crystal	symmetry	method	remark	result
Mg<sub>4</sub>NbS<sub>4</sub>O	Cm, No. 8	DFT (PBEsol)	-	unit cell volume 311.2 Å³; number of formula units Z 2
LiNiTe<sub>2</sub>	R-3m, No. 166	r2SCAN+rVV10	-	unit cell volume (hexagonal axes) 253.9 Å³; number of atoms in the cell 12; volume per atom 21.16 Å³
LuMn<sub>2</sub>C<sub>2</sub>	Fddd, No. 70	MACE-MPA-0 (machine-learned potential)	-	unit cell volume 446.4 Å³; number of formula units Z 8
Li2RaPbSe4	No. 121	hybrid DFT (HSE06)	-	unit cell volume (Z = 2) 459.9 Å³
lithium digermanate	Ccc2, No. 37	DFT (r2SCAN)	-	unit cell volume 451.1 Å³; number of atoms in the cell 36
VNbC<sub>2</sub>	R-3m, No. 166	r2SCAN-L	-	unit cell volume (hexagonal axes) 122.1 Å³; number of formula units Z 3
Cs<sub>2</sub>Na<sub>2</sub>Tl<sub>2</sub>BiSb	Pm, No. 6	hybrid DFT (HSE06)	-	unit cell volume 330.0 Å³; number of formula units Z 1
Nb<sub>2</sub>PdNiZn<sub>2</sub>In<sub>2</sub>	P-4m2, No. 115	r2SCAN+rVV10	-	unit cell volume (Z = 1) 128.4 Å³
GeSi<sub>2</sub>C<sub>2</sub>Sn	P3m1, No. 156	DFT-LDA	-	unit cell volume 89.30 Å³; number of formula units Z 1; volume per atom 14.88 Å³
AuPd<sub>4</sub>Sb	R-3m, No. 166	r2SCAN+SOC	-	unit cell volume (hexagonal axes) 343.1 Å³; number of formula units Z 3
silicon phosphide	P-3m1, No. 164	DFT-LDA	-	unit cell volume 76.91 Å³; number of atoms in the cell 4
TiMo	Cmmm, No. 65	EAM (force field)	doubtful: it relaxed to a cell whose proportions differ from the given one's by over 8%	unit cell volume (Z = 2) 66.07 Å³